{"formula": "Sr2Pd2Pt2P3", "sg": "I-4m2", "xc": "r2SCAN meta-GGA", "mean interband ε2 from 800 to 2500 nm": 20}
{"formula": "orthorhombic ScCu6Zn6", "sg": "Immm", "xc": "r2SCAN meta-GGA", "unscreened plasma energy of free electrons [eV]": 4.88, "least unscreened plasma energy over polarisations [eV]": 4.59, "lowest plasmon [eV]": 12.94, "plasmonic quality −ε1/ε2 at 633 nm": 1.2, "sunlight absorbed by an opaque piece [%]": 25, "daylight through a 10 nm film [%]": 33}
{"formula": "orthorhombic perovskite NaMnF3", "xc": "vdW-DF2", "isotropic shear modulus [GPa]": 24.9, "isotropic Young's modulus [GPa]": 66.0, "isotropic Poisson's ratio": 0.324, "elastic constant C11 [GPa]": 112, "elastic constant C12 [GPa]": 43.9, "elastic constant C13 [GPa]": 50.6}
{"formula": "rutile-type IrO2", "xc": "r²SCAN+D4", "spin moment of Ir [μB]": 0.00}